Computed values

SrCaRu2O6 (I-42m) was studied in MACE-MPA-0 (machine-learned potential), where its unit-cell volume equals 243.9 Å³, its number of atoms in the cell equals 20 and its volume per atom equals 12.19 Å³.

Within HSE06, SrCu2S2 (P-3m1) is found to have a cell volume V of 94.50 Å³ and a number of atoms in the cell of 5.

Within PBE+D3(BJ), HfSTe (P-3m1) is found to have a unit-cell volume (6 atoms) of 150.7 Å³ and a volume per atom of 25.11 Å³.

Within PBEsol, Co2Pd (P4/mmm) is found to have a volume of the unit cell of 45.80 Å³ and a number of formula units Z of 1.

Within PBEsol, Nb2NiSi2 (P4/mbm) is found to have a cell volume V (10 atoms) of 141.3 Å³ and a volume per atom of 14.13 Å³.

Within PBEsol, CsMnSb (P4/nmm) is found to have a cell volume (Z = 2) of 191.1 Å³.

α-NaCuPO4 was studied in r²SCAN, where its unit cell volume (Z = 4) equals 332.4 Å³.

Within r2SCAN+rVV10, LuYO2(O2) (P3m1) is found to have a cell volume (6 atoms) of 78.60 Å³ and a volume per atom of 13.10 Å³.